We ran B3LYP on RhSn<sub>2</sub> [I4/mcm] and found that its unit cell volume (Z = 4) is 247.3 Å³.